Task: estimate the r²SCAN with HSE06 band edges result for a film of LaTa on HfO2 (remark: a learned potential made the glass; doubtful).
Answer: hole barrier 4.55 eV

Task: estimate the r²SCAN result for the (101) surface of BaAl2Si2 (I4/mmm) (ending in half a plane of Ba over Al).
Answer: work function 2.52 eV

Q: What does rev-vdW-DF2 give for Sn2Te5 (C2/m)?
A: The formation energy is -0.09 eV/atom.

Q: What does r²SCAN give for trigonal MgBe2N2 (No. 164)?
A: The rms displacement at 298 K (Mg, c) is 0.062 Å, the rms displacement at 298 K (Mg, perpendicular to c) is 0.061 Å, the rms displacement at 298 K (Be, c) is 0.064 Å, the rms displacement at 298 K (Be, perpendicular to c) is 0.065 Å, the rms displacement at 298 K (N, c) is 0.056 Å and the rms displacement at 298 K (N, perpendicular to c) is 0.055 Å.

Q: What does r²SCAN give for rhombohedral ordered Hf0.75Zr0.25Al2 (No. 160)?
A: The states at the Fermi level per eV per atom of its element (Hf 5d) is 0.53, the states at the Fermi level per eV per atom of its element (Zr 4d) is 0.61 and the states at the Fermi level per eV per atom of its element (Al 3p) is 0.025.

Task: estimate the r²SCAN result for an electron trapped by its own lattice distortion in monoclinic SbO2F (No. 9) (remark: no self-trapped carrier was found).
Answer: trapping energy 0.00 eV

Q: What does HSE give for triclinic La2CrO2Se2 (No. 2)?
A: The electronic permittivity is 6.26, the refractive index is 2.50, the birefringence is 0.227, the reflectance below the gap is 0.184 and the electronic polarisability is 21.5 Å³ per formula unit.

Q: What does r²SCAN+rVV10 with HSE06 band edges give for hexagonal Al5C3N (0001) on monoclinic ScAl3N4 (010) [wurtzite (11-20)]?
A: The valence offset (film less substrate) is 1.14 eV and the conduction offset (film less substrate) is -1.60 eV.

Task: estimate the r²SCAN result for monoclinic ordered Sr1.5Ca0.5Pt (No. 12).
Answer: states at the Fermi level 0.33 per eV per atom

Task: estimate the r²SCAN+U result for triclinic ZnFe2V3O11 (No. 2).
Answer: shear modulus 39 GPa and Young's modulus 103 GPa

Q: What does r²SCAN give for rhombohedral CaBi2ScO6 (No. 146)?
A: The net magnetic moment is 0.10 μB/atom.

Task: estimate the r²SCAN+rVV10 result for triclinic C26H36Cd2N2Se6 (No. 2).
Answer: formation energy -0.06 eV/atom

Task: estimate the r²SCAN result for cubic Fe3Ni12Zn (No. 229).
Answer: formation energy -0.13 eV/atom

Q: What does r²SCAN+rVV10 with HSE06 band edges give for interstitial Rb in Rb3Tl2I5 (C2/m) (in the growth that favours it most) (remark: further charges may be stable)?
A: The formation energy with Fermi level at valence band top (charge 0) is 1.60 eV.

Task: estimate the r²SCAN result for monoclinic sodium yttrium sulfate (NaY(SO4)2) (No. 11).
Answer: mean electron effective mass 2.80 m_e

Q: What does r²SCAN + spin-orbit coupling give for trigonal Ac3Al2CrO9 (No. 164)?
A: The magnetic anisotropy energy is 0.0048 meV per magnetic atom.

Q: What does r²SCAN+rVV10 give for orthorhombic Sr5In2P6 (No. 55)?
A: The electron density of states mass is 0.75 m_e, the effective density of conduction states at 300 K is 1.6e+19 per cm³, the distance to the next conduction band is 0.00 eV, the hole mass is 0.67 m_e, the hole density of states mass is 2.4 m_e and the effective density of valence states at 300 K is 9.1e+19 per cm³.

Task: estimate the r²SCAN + spin-orbit coupling result for monoclinic copper barium tin sulfide (BaCu2SnS4) (No. 5) (remark: The undoped crystal's own electrons and holes change the coefficient by 10 μV/K or more up to 10¹⁸ per cm³ at 900 K, and the second set's often at heavier doping and lower temperature too. Those values hang on the gap, and on giving electrons and holes the same relaxation time. r2SCAN usually makes a gap too narrow. HSE06 gives these bands a gap of 2.13 eV).
Answer: undoped Seebeck coefficient (best conducting, 900 K) -394 μV/K, undoped Seebeck coefficient (second, 900 K) -502 μV/K and undoped Seebeck coefficient (third, 900 K) -630 μV/K

Task: estimate the r²SCAN result for trigonal CaRhTeO6 (No. 149).
Answer: field gradient Vzz (Ca) -1.48 ×10²¹ V/m², field gradient's asymmetry (Ca) 0.18, quadrupole coupling size (Ca) 1.46 MHz, highest NQR line (Ca) 0.311 MHz, field gradient Vzz (Rh) -17.5 ×10²¹ V/m² and field gradient's asymmetry (Rh) 0.07

Q: What does HISS+SOC give for monoclinic Cs2BaCd2Se4 (No. 12)?
A: The computed band gap is 2.59 eV.

Task: estimate the r²SCAN+rVV10 result for a neutral missing aluminum atom (v(Al)) (next to 5 Al, 1 Nb, 4 Ni and 4 Ru) in triclinic Nb2Ru3Ni3Al4 (No. 1) (36-atom cell).
Answer: density of states within about 0.4 eV of the Fermi level 0.485 states/eV per atom

Task: estimate the r²SCAN result for orthorhombic Zr2Mo2CN3 (No. 44) (+1% uniaxial strain along [010]).
Answer: volume 11.5 Å³/atom

Q: What does r²SCAN give for rhombohedral Li4Sn3Se8 (No. 166)?
A: The electrons per atom (filled shells, Sn 5s) is 1.2, the band centre from the valence band top (filled shells, Sn 5s) is -7.44 eV, the electrons per atom (filled shells, Sn 5p) is 2.0, the electrons per atom (filled shells, Se 4p) is 4.7 and the band centre from the valence band top (filled shells, Se 4p) is -1.85 eV.

Task: estimate the r²SCAN result for rhombohedral Mg6NbGa12 (No. 148).
Answer: quadrupole coupling size (Nb) 15.6 MHz and highest NQR line (Nb) 2.60 MHz